Simulation summary

We ran r²SCAN on AuAg4Pd (C2/m) and found that its states at the Fermi level per eV per atom of its element (Pd 4d) is 0.22, its states at the Fermi level per eV per atom of its element (Ag 4d) is 0.042 and its states at the Fermi level per eV per atom of its element (Au 5d) is 0.065.